Computed values

Q: What does r²SCAN give for RbSbBrF3 (space group P-1, no. 2)?
A: The E_hull is 0.0 meV per atom, the cohesive energy (E_coh) is 3.58 eV atom⁻¹, the density is 4.23 g/cm3 and the ΔEf with SOC is -2.359 eV atom⁻¹.
In experiments on it, the density is 4.23 g/cm³ (triclinic, single crystal, measured density).

Task: estimate the r2SCAN+rVV10 result for C6H8N2O2S (space group P-1, no. 2).
Answer: E_hull 165 meV per atom, cohesive energy (E_coh) 4.69 eV atom⁻¹ and density 1.59 g/cm3

Q: What does r2SCAN+U give for Ca2CoNb2O8 (space group C2/c, no. 15)?
A: The E_hull is 99 meV per atom and the density is 4.74 g/cm3.

Q: What does r2SCAN+rVV10 give for KTlCaCl6 (space group P-31c, no. 163)?
A: The E_hull is 14 meV per atom, the cohesive energy (E_coh) is 3.36 eV atom⁻¹, the density is 3.04 g/cm3 and the ΔEf with SOC is -1.861 eV atom⁻¹.